Within DFT-r2SCAN, wurtz-stannite Cu2HgSiSe4 (remark: signs depend on the cell's orientation) is found to have a piezoelectric stress coefficient (e15) of -0.21 C/m², a piezoelectric stress coefficient (e24) of -0.06 C/m², a piezoelectric stress coefficient (e31) of -0.11 C/m², a piezoelectric stress coefficient (e32) of -0.21 C/m² and a piezoelectric stress coefficient (e33) of 0.24 C/m².
Within DFT-r2SCAN, orthorhombic CdBeS2 [Pmc21, #26] (remark: signs depend on the cell's orientation) is found to have a piezoelectric stress coefficient (e15) of -0.15 C/m², a piezoelectric stress coefficient (e24) of -0.14 C/m², a piezoelectric stress coefficient (e31) of -0.12 C/m², a piezoelectric stress coefficient (e32) of -0.21 C/m² and a piezoelectric stress coefficient (e33) of 0.23 C/m².